Zn2(O2)F4 (C2/m); r2SCAN+rVV10; smallest oxygen–oxygen separation d<sub>min</sub> 1.21 Å; closest Zn–F contact distance 2.03 Å
Sc-Cu-Ag compound Sc<sub>2</sub>CuAg (P4/mmm); r2SCAN; closest Sc–Cu contact distance 2.81 Å; closest Sc–Ag contact distance 2.95 Å
Mo-Ni-Rh-Pt compound MoNiRhPt (I-4m2); r2SCAN; closest Mo–Pt contact distance 2.68 Å; closest Mo–Rh contact distance 2.68 Å; closest Ni–Rh contact distance 2.68 Å
barium cerium sulfide (Ba<sub>2</sub>CeS<sub>4</sub>) (Pbam); r2SCAN+rVV10; closest Ce–S contact distance 2.66 Å; closest Ba–S contact distance 3.10 Å
Hf-Zr-Rh compound Hf<sub>2</sub>Zr<sub>3</sub>Rh (Cmmm); r2SCAN; closest Hf–Rh contact distance 2.71 Å; closest Zr–Rh contact distance 3.00 Å; closest Hf–Zr contact distance 3.06 Å
La<sub>5</sub>As<sub>4</sub>S (I4/mmm); r2SCAN+rVV10; closest La–As contact distance 2.99 Å; closest La–S contact distance 3.05 Å
La-Co-Sn compound LaCoSn<sub>2</sub> (Cmcm); r2SCAN; closest Co–Sn contact distance 2.58 Å; closest La–Sn contact distance 3.19 Å; closest La–Co contact distance 3.39 Å
strontium magnesium hydride (Sr<sub>3</sub>MgH<sub>8</sub>) (P6<sub>3</sub>mc); r2SCAN; closest Mg–H contact distance 2.04 Å; closest Sr–H contact distance 2.36 Å
MgIn2Se4 (I-42m); r2SCAN+rVV10; closest Mg–Se contact distance 2.58 Å; closest In–Se contact distance 2.60 Å
cubic Ca<sub>2</sub>Sn (Fm-3m); r2SCAN; closest Ca–Sn contact distance 3.27 Å
Y<sub>6</sub>GeAs<sub>5</sub> (C2/m); r2SCAN; closest Y–As contact distance 2.90 Å; closest Y–Ge contact distance 2.92 Å
BiCuO(AsO4) (P-1); r2SCAN+U; closest As–O contact distance 1.68 Å; closest Cu–O contact distance 1.95 Å; closest Bi–O contact distance 2.13 Å